Calculated properties

When monoclinic Li₄Hg₂SiGeO₈ (Pm, No. 6) is calculated with r2SCAN meta-GGA (remark: doubtful: it includes the strain energy of another functional's geometry), the enthalpy of formation is -1.91 eV atom⁻¹.